First-principles data

Ti-Rh compound Ti5Rh3 in Im-3m
functional: PBE
magnetic moment: 0.00 μB per formula unit

Cl3Fe2N3Sc2 in P-6m2
functional: r2SCAN
remark: not the ground state
magnetic moment: 7.56 μB per formula unit

La2Zr2O7 (lanthanum zirconium oxide) in Cmc21
functional: r2SCAN
magnetic moment: 0.00 μB per formula unit

HO2Tl in P21/c
functional: r²SCAN+rVV10
magnetic moment: 0.00 μB per formula unit

NaMg2Zn2Sb3 in R-3m
functional: r²SCAN+rVV10
magnetic moment: 0.00 μB per formula unit

BaNi2V2O8 in R-3
functional: PBE+U
magnetic moment: 0.00 μB per formula unit

Fe-Ni-Rh compound FeNi4Rh in Amm2
functional: r2SCAN
magnetic moment: 6.81 μB per formula unit

CdO7S2 in P21/c
functional: r2SCAN
magnetic moment: 0.00 μB per formula unit

Tb5ZrN6 (terbium zirconium nitride) in C2/m
functional: r2SCAN
remark: 4f moments left out
magnetic moment: 0.00 μB per formula unit

Ni2P3S in P21
functional: r2SCAN
magnetic moment: 0.00 μB per formula unit

La-Mg-Zn compound La4MgZn3 in Pmmm
functional: r2SCAN
magnetic moment: 0.00 μB per formula unit

Pt3Ga in P4/mmm
functional: r2SCAN
magnetic moment: 0.00 μB per formula unit

Ag-Co-Cu-Al compound AgCo3CuAl3 in P4mm
functional: r2SCAN
remark: another spin order may be lower
magnetic moment: 4.39 μB per formula unit

Fe2CoAs (iron cobalt arsenide) in P4/mmm
functional: r2SCAN
magnetic moment: 7.69 μB per formula unit

Al4SiCN4 in R3m
functional: HSEsol
magnetic moment: 0.00 μB per formula unit

Cs2Rb6Sb2O9 in C2/m
functional: r2SCAN
magnetic moment: 0.00 μB per formula unit

Mn4N (manganese nitride) in Pm-3m
functional: LDA
magnetic moment: 1.64 μB per formula unit

In3GaN4 (indium gallium nitride) in I-42m
functional: r2SCAN
magnetic moment: 0.00 μB per formula unit

Co3S2Se2 in C2/m
functional: r2SCAN
magnetic moment: 0.00 μB per formula unit

Ag3C6FeN6 in P-31m
functional: mBEEF
remark: other calculations of this phase find no net moment
magnetic moment: 1.00 μB per formula unit

In4K3Na3O12Sc2 in P-3m1
functional: r2SCAN
magnetic moment: 0.00 μB per formula unit

KNa2TlBr4 in Imma
functional: r²SCAN+rVV10
magnetic moment: 0.00 μB per formula unit

ZrTeSe in P3m1
functional: optB86b-vdW
magnetic moment: 0.00 μB per formula unit

Y4O5 (yttrium oxide) in Pbca
functional: r2SCAN
magnetic moment: 0.00 μB per formula unit